Computed values

Ce3Pb2Sn5 in Cmmm | r2SCAN | energy above hull (E_hull): 6 meV per atom | cohesive energy per atom: 3.99 eV atom⁻¹ | density of states at the Fermi energy: 0.59 per eV per atom | γ_band: 13.9 mJ/(mol K²) | calculated density: 8.37 g/cm^3 | ΔHf (incl. SOC): -0.605 eV atom⁻¹
hexagonal Sc10As3Se3 in P-62m, No. 189 | r2SCAN | energy above hull (E_hull): 105 meV per atom | cohesive energy per atom: 4.75 eV atom⁻¹ | density of states at the Fermi energy: 0.47 per eV per atom | γ_band: 17.8 mJ/(mol K²) | calculated density: 4.90 g/cm^3
Pr3InO in Pm-3m | r2SCAN | energy above hull (E_hull): 0.0 meV per atom | density of states at the Fermi energy: 0.46 per eV per atom | γ_band: 5.45 mJ/(mol K²) | calculated density: 7.27 g/cm^3
tetragonal Y2ScAg in P4mm, No. 99 | r2SCAN | energy above hull (E_hull): 70 meV per atom | cohesive energy per atom: 3.88 eV atom⁻¹ | density of states at the Fermi energy: 0.95 per eV per atom | γ_band: 8.96 mJ/(mol K²) | calculated density: 5.16 g/cm^3
monoclinic Nb2VTe4 in C2/m, No. 12 | r2SCAN | energy above hull (E_hull): 9 meV per atom | cohesive energy per atom: 4.38 eV atom⁻¹ | density of states at the Fermi energy: 0.43 per eV per atom | γ_band: 7.14 mJ/(mol K²) | calculated density: 7.26 g/cm^3 | ΔHf (incl. SOC): -0.569 eV atom⁻¹
tetragonal CaAgAl3 in I4mm, No. 107 | r2SCAN | energy above hull (E_hull): 3 meV per atom | cohesive energy per atom: 3.44 eV atom⁻¹ | density of states at the Fermi energy: 0.38 per eV per atom | γ_band: 4.45 mJ/(mol K²) | calculated density: 3.72 g/cm^3
UNpZr2N4 in P2/m | r2SCAN | energy above hull (E_hull): 0.0 meV per atom | cohesive energy per atom: 6.84 eV atom⁻¹ | density of states at the Fermi energy: 0.42 per eV per atom | γ_band: 8.00 mJ/(mol K²) | calculated density: 11.09 g/cm^3 | ΔHf (incl. SOC): -1.800 eV atom⁻¹
orthorhombic IrAg2Zn8 in Immm, No. 71 | r2SCAN | energy above hull (E_hull): 67 meV per atom | cohesive energy per atom: 2.33 eV atom⁻¹ | density of states at the Fermi energy: 0.25 per eV per atom | γ_band: 6.5 mJ/(mol K²) | calculated density: 9.45 g/cm^3 | ΔHf (incl. SOC): -0.084 eV atom⁻¹
Zr4FeCoP2 in Pm | r2SCAN | energy above hull (E_hull): 75 meV per atom | cohesive energy per atom: 5.75 eV atom⁻¹ | density of states at the Fermi energy: 0.54 per eV per atom | γ_band: 10.24 mJ/(mol K²) | calculated density: 6.66 g/cm^3
monoclinic ZrCu9 in C2/m, No. 12 | r2SCAN | energy above hull (E_hull): 72 meV per atom | cohesive energy per atom: 4.08 eV atom⁻¹ | density of states at the Fermi energy: 0.40 per eV per atom | γ_band: 9.5 mJ/(mol K²) | calculated density: 8.74 g/cm^3
tetragonal Sc10Sn4N3 in I4/mmm, No. 139 | r2SCAN | energy above hull (E_hull): 12 meV per atom | cohesive energy per atom: 5.22 eV atom⁻¹ | density of states at the Fermi energy: 0.59 per eV per atom | γ_band: 23.8 mJ/(mol K²) | calculated density: 5.03 g/cm^3 | ΔHf (incl. SOC): -1.236 eV atom⁻¹
orthorhombic Zn5Ge in Cmmm, No. 65 | r2SCAN | energy above hull (E_hull): 130 meV per atom | cohesive energy per atom: 1.74 eV atom⁻¹ | density of states at the Fermi energy: 0.28 per eV per atom | γ_band: 4.02 mJ/(mol K²) | calculated density: 7.29 g/cm^3
tetragonal Pd5Pt2Cu in I4/mmm, No. 139 | r2SCAN | energy above hull (E_hull): 27 meV per atom | cohesive energy per atom: 4.51 eV atom⁻¹ | density of states at the Fermi energy: 1.55 per eV per atom | γ_band: 29.28 mJ/(mol K²) | calculated density: 14.01 g/cm^3 | ΔHf (incl. SOC): -0.046 eV atom⁻¹
rhombohedral Tl3Mn3VS8 in R-3m, No. 166 | r2SCAN | energy above hull (E_hull): 46 meV per atom | cohesive energy per atom: 3.75 eV atom⁻¹ | density of states at the Fermi energy: 0.37 per eV per atom | γ_band: 13.1 mJ/(mol K²) | calculated density: 5.59 g/cm^3 | ΔHf (incl. SOC): -0.777 eV atom⁻¹
rhombohedral Y8PTe4Se3 in R-3m, No. 166 | r²SCAN+rVV10 | energy above hull (E_hull): 19 meV per atom | cohesive energy per atom: 5.35 eV atom⁻¹ | density of states at the Fermi energy: 0.37 per eV per atom | γ_band: 14.1 mJ/(mol K²) | calculated density: 5.91 g/cm^3 | ΔHf (incl. SOC): -1.823 eV atom⁻¹
MoAl4 in Cm | r2SCAN | energy above hull (E_hull): 44 meV per atom | cohesive energy per atom: 4.26 eV atom⁻¹ | density of states at the Fermi energy: 0.37 per eV per atom | γ_band: 4.35 mJ/(mol K²) | calculated density: 4.28 g/cm^3 [lab value: density 4.287 g/cm³ (X-ray)]
tetragonal La2ScAl in P4mm, No. 99 | r2SCAN | energy above hull (E_hull): 89 meV per atom | cohesive energy per atom: 4.05 eV atom⁻¹ | density of states at the Fermi energy: 0.83 per eV per atom | γ_band: 7.84 mJ/(mol K²) | calculated density: 5.05 g/cm^3
tetragonal Mg2Au6Al in P42/mnm, No. 136 | r2SCAN | energy above hull (E_hull): 0.0 meV per atom | cohesive energy per atom: 3.50 eV atom⁻¹ | density of states at the Fermi energy: 0.20 per eV per atom | γ_band: 4.32 mJ/(mol K²) | calculated density: 13.67 g/cm^3 | ΔHf (incl. SOC): -0.451 eV atom⁻¹
tetragonal VFe2Rh in P4/mmm, No. 123 | r2SCAN | energy above hull (E_hull): 60 meV per atom | cohesive energy per atom: 5.04 eV atom⁻¹ | density of states at the Fermi energy: 0.73 per eV per atom | γ_band: 6.88 mJ/(mol K²) | calculated density: 8.60 g/cm^3
orthorhombic MgInGa in Amm2, No. 38 | r2SCAN | energy above hull (E_hull): 90 meV per atom | cohesive energy per atom: 2.37 eV atom⁻¹ | density of states at the Fermi energy: 0.37 per eV per atom | γ_band: 2.64 mJ/(mol K²) | calculated density: 5.50 g/cm^3
orthorhombic Ca5Pt in Pnma, No. 62 | r2SCAN | energy above hull (E_hull): 0.0 meV per atom | cohesive energy per atom: 3.12 eV atom⁻¹ | density of states at the Fermi energy: 0.77 per eV per atom | γ_band: 10.86 mJ/(mol K²) | calculated density: 3.13 g/cm^3 | ΔHf (incl. SOC): -0.417 eV atom⁻¹
orthorhombic Ca2NiRhSn2 in Pmc21, No. 26 | r2SCAN | energy above hull (E_hull): 13 meV per atom | cohesive energy per atom: 4.08 eV atom⁻¹ | density of states at the Fermi energy: 0.49 per eV per atom | γ_band: 6.84 mJ/(mol K²) | calculated density: 6.21 g/cm^3 | ΔHf (incl. SOC): -0.612 eV atom⁻¹
CrTa2Se2S4 in R3m | r²SCAN+rVV10 | energy above hull (E_hull): 70 meV per atom | cohesive energy per atom: 5.22 eV atom⁻¹ | density of states at the Fermi energy: 0.39 per eV per atom | γ_band: 8.37 mJ/(mol K²) | calculated density: 6.49 g/cm^3 | ΔHf (incl. SOC): -0.983 eV atom⁻¹
cubic VW2Mo in F-43m, No. 216 | r2SCAN | energy above hull (E_hull): 2 meV per atom | cohesive energy per atom: 6.66 eV atom⁻¹ | density of states at the Fermi energy: 0.43 per eV per atom | γ_band: 4.08 mJ/(mol K²) | calculated density: 14.09 g/cm^3 | ΔHf (incl. SOC): -0.088 eV atom⁻¹
monoclinic Tl12PoS5 in C2/m, No. 12 | r²SCAN+rVV10 | energy above hull (E_hull): 34 meV per atom | cohesive energy per atom: 2.92 eV atom⁻¹ | density of states at the Fermi energy: 0.04 per eV per atom | γ_band: 2.0 mJ/(mol K²) | calculated density: 8.34 g/cm^3 | ΔHf (incl. SOC): -0.287 eV atom⁻¹
Sc4Rh12P in Im-3m | r2SCAN | energy above hull (E_hull): 4 meV per atom | cohesive energy per atom: 5.74 eV atom⁻¹ | density of states at the Fermi energy: 0.91 per eV per atom | γ_band: 36.4 mJ/(mol K²) | calculated density: 9.44 g/cm^3
tetragonal Pd8Ga in I4/mmm, No. 139 | r2SCAN | energy above hull (E_hull): 45 meV per atom | cohesive energy per atom: 4.15 eV atom⁻¹ | density of states at the Fermi energy: 0.78 per eV per atom | γ_band: 16.47 mJ/(mol K²) | calculated density: 11.41 g/cm^3
Cu7Zn2Al2 in Imm2 | r2SCAN | energy above hull (E_hull): 78 meV per atom | cohesive energy per atom: 3.50 eV atom⁻¹ | density of states at the Fermi energy: 0.26 per eV per atom | γ_band: 6.7 mJ/(mol K²) | calculated density: 7.45 g/cm^3
orthorhombic VCr3 in Immm, No. 71 | r2SCAN | energy above hull (E_hull): 31 meV per atom | cohesive energy per atom: 3.75 eV atom⁻¹ | density of states at the Fermi energy: 0.64 per eV per atom | γ_band: 6.04 mJ/(mol K²) | calculated density: 6.66 g/cm^3
orthorhombic V6MnAl in Amm2, No. 38 | r2SCAN | energy above hull (E_hull): 95 meV per atom | cohesive energy per atom: 4.46 eV atom⁻¹ | density of states at the Fermi energy: 0.98 per eV per atom | γ_band: 18.40 mJ/(mol K²) | calculated density: 6.09 g/cm^3
monoclinic Sr2Ni2Ge2N in C2/m, No. 12 | r2SCAN | energy above hull (E_hull): 48 meV per atom | cohesive energy per atom: 4.21 eV atom⁻¹ | density of states at the Fermi energy: 0.45 per eV per atom | γ_band: 7.49 mJ/(mol K²) | calculated density: 5.58 g/cm^3
hexagonal LaYSc6 in P-6m2, No. 187 | r2SCAN | energy above hull (E_hull): 53 meV per atom | cohesive energy per atom: 3.97 eV atom⁻¹ | density of states at the Fermi energy: 1.13 per eV per atom | γ_band: 21.36 mJ/(mol K²) | calculated density: 3.75 g/cm^3